Calculated properties

| compound | space group | functional | result |
|---|---|---|---|
| tetragonal Ba₂Au₃Ga₄Al | No. 115 | DFT-r2SCAN | volume of the conventional unit cell (Z = 1) 226.7 Å³ |
| hexagonal PdNiBi | No. 189 | optPBE-vdW | volume of the conventional unit cell (9 atoms) 166.7 Å³ |